DFT results

Crystal; Space group; System; Theory; Result
NpO₈PuSc₂; No. 65; -; r2SCAN+U; "energy above hull (E_hull) 72 meV/atom; crystal density 7.25 g/cm³"
Ba2AlNbO6; Fm-3m; at 600 K; r²SCAN; "50% thermal conductivity accumulation frequency 78 cm⁻¹; 90% thermal conductivity accumulation frequency 315 cm⁻¹"
Ca₄DyO₅; No. 166; -; r²SCAN; V/N 13.7 Å3/atom
Al4PAs3; Pmm2; -1.5% uniaxial strain along [001]; GFN1-xTB (tight binding); V/N 21.5 Å3/atom